## strontium iridium oxide (Sr₂IrO₄) (space group No. 10)
SCAN+rVV10 results
remark: doubtful: it includes the strain energy of another functional's geometry
formation energy per atom: -2.1 eV/atom

## Ag2HgGeTeS3 (space group P1)
r2SCAN+rVV10 results
formation energy per atom: -0.2 eV/atom

## intermetallic CrFe₅Al₆ (space group No. 65)
DFT-r2SCAN results
formation energy per atom: -0.2 eV/atom

## PdIn16Nb15O48 (space group P1)
r2SCAN+rVV10 results
formation energy per atom: -2.2 eV/atom

## ordered CdGe₀.₅Si₀.₅As₂ (space group No. 82)
r2SCAN+rVV10 results
formation energy per atom: -0.2 eV/atom

## Nb2FeRuAs2 (space group Pm)
DFT-r2SCAN results
formation energy per atom: -0.5 eV/atom

## intermetallic Ti₃NiZn₂ (space group No. 123)
DFT-r2SCAN results
formation energy per atom: -0.3 eV/atom

## V₃Ge₀.₅Ga₀.₅ (space group No. 223), random mixed crystal
DFT-r2SCAN results
formation energy per atom: -0.3 eV/atom

## tantalum hafnium aluminum boride (TaHf₂AlB₈) (space group No. 191)
MS-PBEl results
remark: doubtful: it includes the strain energy of another functional's geometry
formation energy per atom: -0.7 eV/atom

## zirconium bismuth phosphide (Zr₅Bi₃P) (space group No. 193)
DFT-r2SCAN results
formation energy per atom: -0.7 eV/atom

## zinc vanadium oxide (Zn₃V₂O₈) (space group No. 14)
DFT-r2SCAN results
formation energy per atom: -2.1 eV/atom

## ordered In₀.₂₅Ga₀.₆₂₅Al₀.₁₂₅ (space group No. 2)
DFT-r2SCAN results
formation energy per atom: 0.1 eV/atom

## MoSn4C5 (space group P3m1)
DFT (LDA) results
remark: doubtful: it includes the strain energy of another functional's geometry
formation energy per atom: 0.8 eV/atom

## indium titanium selenide (In₂Ti₃Se₆) (space group No. 2)
DFT-r2SCAN results
formation energy per atom: -1.1 eV/atom

## intermetallic Ba₂SrBi₂ (space group No. 164)
DFT (LDA) results
formation energy per atom: -0.9 eV/atom

## Y2ZnSb (space group Amm2)
DFT (LDA) results
formation energy per atom: -0.8 eV/atom